Simulation summary

At the r2SCAN+rVV10 level, TlK₂SbCl₆ (R3, rhombohedral) shows an energy above hull of 48 meV/atom, a cohesive energy of 3.07 eV/atom, a density of 3.16 g/cm³ and a formation energy with spin-orbit coupling of -1.562 eV/atom.